First-principles data

* Rb₃PdO₂ [P4₁2₁2, #92], double counting: following, kelvin: 600: PBEsol+DMFT at 600 K magnetic-ion contribution to the states at the poorer edge of that gap 50 %